formula & space group & system & method & result \\
\hline
Sc$_{2}$ZrIn & No. 123 & - & LDA & lowest optical phonon at the zone centre (negative if imaginary) 108.0 cm⁻¹ \\
Ti$_{2}$FeRh$_{5}$B$_{2}$ & No. 127 & - & r²SCAN & mean Bader charge (Ti) 1.54 e; mean Bader charge (Fe) 0.59 e; mean Bader charge (Rh) -0.70 e; mean Bader charge (B) -0.08 e \\
C$_{26}$H$_{22}$Cl$_{2}$IrN$_{6}$ & No. 2 & - & HSE06 & sizes of the largest moments within atomic spheres (N) 0.10 μB \\
SrScAu$_{2}$ & No. 225 & - & r²SCAN & reflectance (450 nm) 43 %; reflectance (550 nm) 48 %; reflectance (633 nm) 53 %; reflectance (650 nm) 54 % \\
Rb2Te3 & Pnma & Sb on Te's site, site 4c at 0.38 0.25 0.17 & r²SCAN+rVV10 with HSE06 band edges & emission width at 300 K (hole capture at charge -1) 0.25 eV \\
LiCaZn2Ge2 & P-3m1 & - & r²SCAN & volume 18.3 Å³ per atom \\
Sr$_{2}$FeRhO$_{6}$ & No. 225 & - & HSE06 & calculated gap of one spin 3.14 eV \\
Nb$_{2}$Cr$_{3}$Mn & No. 166 & - & r²SCAN & colour CIELAB (L*) 82; colour CIELAB (a*) 0.00; colour CIELAB (b*) 0.00; colour CIELAB (C*) 1 \\